Computed values

Sr2Rh12Si7 (P-6), compare: mixture by RPBE against the same mixture relaxed again -> energy in RPBE above the mixture of its competing phases -4 meV per atom